DFT-r2SCAN run on rhombohedral HfFe₉Ge₄Si₂Bi in R3m, #160 finished: shear modulus = 70 GPa, Young's modulus = 179 GPa
PET-MAD-S 1.6 (machine-learned potential) run on orthorhombic ZrW₂C₂ in Immm, #71 finished: shear modulus (Hill average) = 114.0 GPa, Young's modulus (Hill average) = 294.3 GPa, Poisson's ratio (Hill average) = 0.291, longitudinal speed of sound in a polycrystal = 5.571 km/s, transverse speed of sound in a polycrystal = 3.025 km/s, elastic Debye temperature = 428.8 K
DFT-r2SCAN run on Ho2MgHfO6 in P21/c finished: bulk modulus = 164 GPa
r2SCAN50 run on hexagonal NaLiO₂ in P-6m2, #187 finished: energy of mixing from LiO and NaO in the P-6m2 structure = 204.5 meV/atom
r2SCAN+U run on monoclinic CaLaCrVO₆ in Pc, #7 finished: nearest neighbours (V–O) = 1.88 Å, nearest neighbours (Cr–O) = 1.95 Å, nearest neighbours (Ca–O) = 2.36 Å, nearest neighbours (La–O) = 2.38 Å
DFT-r2SCAN run on tetragonal HfNi₂ZnAl₄ in I4/mmm, #139 finished: quadrupole coupling size (Ni) = 6.79 MHz, highest NQR line (Ni) = 3.40 MHz, field gradient Vzz (Zn) = 5.25 ×10²¹ V/m², field gradient's asymmetry (Zn) = 0.00, quadrupole coupling size (Zn) = 15.5 MHz, highest NQR line (Zn) = 4.64 MHz
PET-OMat-S (machine-learned potential) run on orthorhombic YZn₂Al in Amm2, #38 finished: lowest optical phonon at the zone centre (negative if imaginary) = 74.61 cm⁻¹
DFT-r2SCAN run on tetragonal Pt₃Ag₂ in I4/mmm, #139 finished: width of hyperbolic range = 0.00 eV, mean interband ε2 from 800 to 2500 nm = 42
DD-RSH-CAM run on witherite (BaCO3) in Pnma, F on O's site, site 8d at 0.08 0.04 0.82 finished: transition level above valence band (+1/0) = 5.55 eV, transition level below conduction band (+1/0) = 3.55 eV, transition level above valence band (0/-1) = 5.70 eV, transition level below conduction band (0/-1) = 3.40 eV
DFT-r2SCAN run on triclinic Ca₂ZrTiGe₂O₁₀ in P-1, #2, temp. 300 K finished: cubic forces at classical thermal displacements percent of harmonic = 15, four phonon percent of heat carrying phonons scattering = 14, tunnelling percent of conductivity = 19
r2SCAN+U run on calcite-type FeBO₃ finished: Neel temperature = 304 K, mean field temperature = 413 K, Curie Weiss temperature = -460 K, magnon bandwidth = 43 meV, fastest magnon speed = 16 km/s, slowest magnon speed = 13 km/s; vs experiment: Néel temperature 348 K
DFT-r2SCAN run on cubic Ti₆PdPt in Pm-3, #200 finished: sizes of spin moments (with spin-orbit coupling, Ti) = 0.40 μB, net spin moment (with spin-orbit coupling) = 1.04 μB per formula unit
DFT-HSE06 run on triclinic Ni₃Mn₂Ti(PO₄)₆ in P1, #1 finished: calculated band gap = 1.34 eV
r2SCAN+rVV10 run on C8H8Cl2CuNO2 in P-1 finished: field gradient Vzz (N) = 2.21 ×10²¹ V/m², field gradient's asymmetry (N) = 0.76, quadrupole coupling size (N) = 1.09 MHz, highest NQR line (N) = 1.03 MHz, field gradient Vzz (Cu) = -7.00 ×10²¹ V/m², field gradient's asymmetry (Cu) = 0.64
r2SCAN+U+rVV10 run on monoclinic RbK₂CrCl₆ in P2₁/c, #14 finished: energy above hull = 36 meV/atom, density = 2.53 g/cm³
DFT-HSE06 run on CuMoTeO6 in P21212 finished: sizes of the largest moments within atomic spheres (Cu) = 0.78 μB
r2SCAN+rVV10 run on triclinic C₁₄H₁₄ClNO₂S in P-1, #2 finished: nearest neighbours (H–N) = 1.02 Å, nearest neighbours (C–H) = 1.08 Å, nearest neighbours (C–C) = 1.39 Å, nearest neighbours (O–S) = 1.43 Å, nearest neighbours (C–Cl) = 1.73 Å
r2SCAN with HSE06 band edges run on tetragonal Zn₂GaPN₄ in I-4, #82, magnesium on the gallium site, at the chemical potentials of the host's decomposition phases (remark: further charges may be stable) finished: formation energy with Fermi level at valence band top (charge 0) = 2.47 eV, formation energy with Fermi level at valence band top (charge -1) = 2.90 eV
DFT-r2SCAN run on orthorhombic Tl₂HgF₄ in Cmmm, #65 finished: electrons per atom (filled shells, Tl 6s) = 1.8, band centre from the valence band top (filled shells, Tl 6s) = -2.74 eV, electrons per atom (filled shells, Tl 6p) = 0.5, band centre from the valence band top (filled shells, Tl 6p) = -3.27 eV, electrons per atom (filled shells, Hg 5d) = 9.9, band centre from the valence band top (filled shells, Hg 5d) = -4.84 eV
DFT-r2SCAN run on tetragonal Zr₄NO (110) surface in I4₁md, #109, film 10.7 angstroms in thickness finished: work function = 3.45 eV
SCAN run on tetragonal K₃RbMg₄Bi₄ in I4mm, #107 finished: energy of mixing from RbMgBi and KMgBi in the P4/nmm structure = 1.645 meV/atom
r2SCAN + spin-orbit coupling run on FeCo6Ni5 in Immm finished: spin magnetisation = 1.58 T
r2SCAN with HSE06 band edges run on trirutile-type Bi₂MgO₆, bismuth monovacancy (remark: further charges may be stable) finished: transition level above valence band (+3/+2) = 0.00 eV, transition level below conduction band (+3/+2) = 1.04 eV
r2SCAN with HSE06 band edges run on RbSmO2 in R-3m, Rb vacancy, in the growth that favours it most (remark: further charges may be stable) finished: formation energy with Fermi level at valence band top (charge 0) = 1.65 eV, formation energy with Fermi level at valence band top (charge -1) = 2.48 eV
r2SCAN with HSE06's shift run on glassy Si:H (5 at.% H, ρ = 2.243 g/cm³) (remark: a learned potential made the glass; this method failed a lab check: refractive index) finished: refractive index at 633 nm = 4.220
DFT-r2SCAN run on Hf₂AlN MAX phase (remark: without LO-TO splitting) finished: highest zone-center phonon = 532 cm⁻¹
DFT-r2SCAN run on tetragonal Hf₅Mn₄Ir in P4/mmm, #123 finished: states at the Fermi level = 0.71 per eV per atom
Boltzmann equation in r2SCAN+rVV10 run on monoclinic Sr₄GeI₄ in C2/m, #12 finished: share of the lattice thermal conductivity that is tunnelling between modes at 300 K by the Boltzmann equation in r2SCAN = 6.68 %, ratio of the best direction's lattice thermal conductivity to the worst's at 300 K by the Boltzmann equation in r2SCAN = 2.10, lattice thermal conductivity in its worst direction at 300 K by the Boltzmann equation in r2SCAN = 0.75 W/(m K), mean width of the phonons, as a share of their frequency, at 300 K by the Boltzmann equation in r2SCAN = 2.27 %, mean lattice thermal conductivity in r2SCAN with dispersion forces at 300 K = 1.21 W/(m K)
r2SCAN with HSE06 band edges run on orthorhombic Sr₂BN₂F in Pnma, #62, fluorine monovacancy finished: unpaired electrons (charge +1) = 0.00, unpaired electrons (charge 0) = 1, unpaired electrons (charge -1) = 0.00
DFT-r2SCAN run on hexagonal Y₃Mg₃CuAuAl in P-6, #174 finished: bulk modulus = 66 GPa
DFT-r2SCAN run on Ba2Ta6O15(TeO3)2 in C2/m finished: gap slope with pressure = 22.2 meV/GPa, calculated gap slope with log volume = -3.13 eV, calculated least direct gap slope with log volume = -3.61 eV, hydrostatic bulk modulus = 141 GPa
DFT-r2SCAN run on BaSr3Pd2O4F4 in P4mm finished: states at the Fermi level per eV per atom of its element (Ba 5d) = 0.012, states at the Fermi level per eV per atom of its element (Sr 4d) = 0.025, states at the Fermi level per eV per atom of its element (Pd 4d) = 0.80, states at the Fermi level per eV per atom of its element (O 2p) = 0.33, states at the Fermi level per eV per atom of its element (F 2p) = 0.003